Calculated properties

- double perovskite Nd2CoMnO6: r2SCAN+U Curie temperature (Tc) without the contribution of 4f moments 211 K, TMF (4f moments excluded) 310 K, Curie-Weiss temperature ΘCW (4f moments not included) 310 K, total magnon bandwidth W_mag 113 meV, spin wave stiffness D 110 meV Å², micromagnetic exchange constant 2.3 pJ/m